r2SCAN run on NaSr3NbO6 (R-3c, #167), calculated at 300 K finished: phononic part of the thermal conductivity for heat flow along the crystallographic a axis = 3.8 W/m·K, phonon thermal conductivity along b = 3.8 W/m·K, c-axis lattice thermal conductivity = 4.1 W/m·K
HSE06 + SOC run on Ta4Ir5Sb5 (I-4, #82), conduction-band electrons finished: Seebeck coefficient at 600 K and a carrier concentration of 1e+18 cm⁻³ = -606 μV K⁻¹, Seebeck coefficient at 600 K and a carrier concentration of 1e+19 cm⁻³ = -408 μV K⁻¹, Seebeck coefficient at 600 K and a carrier concentration of 1e+20 cm⁻³ = -218 μV K⁻¹, Seebeck coefficient at 600 K and a carrier concentration of 1e+21 cm⁻³ = -61 μV K⁻¹